[GGA-PBEsol] Cd4HgZnS6 [P3m1], on the lattice of Cd4HgZnSe6: Hill shear modulus = 19.77 GPa, aggregate Young's modulus Y (VRH) = 49.30 GPa, elastic stiffness c11 = 59.04 GPa, elastic stiffness c12 = 21.94 GPa, elastic stiffness c13 = 14.93 GPa